- TbLiGe [P-62m], dilute Au impurity: DFT-r2SCAN (remark: it replaces Ge; with a chemical potential of -2.46 eV for the replaced atom) dissolution energy from the elemental solute -1.84 eV
- rhombohedral Sb [R-3m], dilute Cr solute: r2SCAN+rVV10 (remark: it replaces Sb) dissolution energy from the elemental solute 0.98 eV, enthalpy of solution at saturation 1.27 eV, relaxation volume ΔV_rel -18.7 Å³ per solute atom, impurity magnetic moment 3.7 μ_B
- Pd2SrSb2 [P4/nmm], dilute Mg impurity: DFT-r2SCAN (remark: it replaces Sb; with a chemical potential of -0.63 eV for the replaced atom) dissolution energy from the elemental solute -0.96 eV